Crystal	Symmetry	System	measured	Functional	Remark	Result
AuCsF6	#148	(10-10) in-plane biaxial strain of -3%	-	r²SCAN+D3(BJ)-ATM	-	lowest optical phonon frequency at Γ (imaginary shown as negative) 67.99 cm-1; average high-frequency dielectric constant 2.555; n_∞ (orientational average) 1.599
BaBe2P2O8	#164	-	BaBe2P2O8 (minjiangite, P6/mmm): density 3.507 g/cm³ (single crystal, X-ray density)	r²SCAN	-	distance to the convex hull 0.0 meV per atom; cohesion energy 5.94 eV/atom; D_calc 3.48 g cm⁻³
Pt5Fe	#12	-	-	r²SCAN	-	Fe-projected spin moment magnitude from a calculation with spin-orbit coupling 3.46 μB; Pt-projected spin moment magnitude from a calculation with spin-orbit coupling 0.30 μB; total spin magnetic moment with spin-orbit coupling 4.83 μB per formula unit
LaIrPdGa2	P4/nmm	-	-	r²SCAN	-	product of resistivity and electron mean free path along the least favourable axis 37.6 ×10⁻¹⁶ Ω m²
Ga3ZnSr2	#69	-	-	r²SCAN	-	Drude plasma frequency 3.71 eV; Fermi-surface rms average of v_F 4.72 ×10⁵ m/s; interconnect figure of merit ρλ 19.1 ×10⁻¹⁶ Ω m²; ω_p,min 2.39 eV; max. plasma freq. 4.25 eV; ρλ along the most favorable axis 15.4 ×10⁻¹⁶ Ω m²
SrAsH	#160	-	-	r²SCAN+SOC	-	SOC-corrected r2SCAN band gap 0.91 eV
Y6SbAs3P2	#12	-	-	r²SCAN	-	NN Y–As separation 2.85 angstrom; NN Y–P separation 2.85 angstrom; NN Y–Sb separation 3.00 angstrom
film of Rh(111) on Ga2O3(0001) (corundum structure)	-	-	-	r²SCAN+rVV10	this method failed a lab check: a work of adhesion's change between two substrates	ideal work of separation 1.57 J m-2; work of adhesion (capped at twice the metal surface energy) 1.57 J m-2; contact angle (CA) 114 deg
Cu2(AsO4)Cl	P21/m	-	-	r²SCAN and HSE06	-	frequency of the strongest IR mode 749 cm-1; intensity of the strongest IR band 816 km/mol; summed IR intensity ΣI_IR 4196 km/mol; highest longitudinal-optic (LO) polar mode frequency 989 cm-1
NbSrBa2O6	#12	-	-	HSE	-	computed direct band gap 0.41 eV
P4/nmm PbClF(001) on P63/m AcBr3(10-11)	-	-	-	r²SCAN+rVV10	-	ideal work of separation 0.31 J m-2; minimum interfacial distance 3.06 angstrom; interface dipole -0.30 eV
ZnRh2Zr	#225	-	-	r²SCAN	-	Drude plasma frequency 3.09 eV; Fermi-surface rms average of v_F 5.48 ×10⁵ m/s; interconnect figure of merit ρλ 30.5 ×10⁻¹⁶ Ω m²